DFT results

r2SCAN gives CaLa$_2$PdIn$_3$Ge$_2$ (Amm2, #38) a CIELAB lightness of 79, a CIE 1976 a* coordinate of 0.00, a CIELAB b* of 4 and a CIE 1976 a,b chroma of 4.